Task: estimate the HSE06 hybrid DFT result for a neutral tellurium vacancy defect (VTe) in orthorhombic Sn2Pb2Se3Te (Pmmm, #47) (32-atom cell).
Answer: calculated electronic gap between occupied and empty levels 0.000 eV

Q: What does r2SCAN meta-GGA give for cadmium-site copper (CuCd) in chalcopyrite SnCdAs2 (1 in 8)?
A: The calculated electronic gap between occupied and empty levels is 0.000 eV.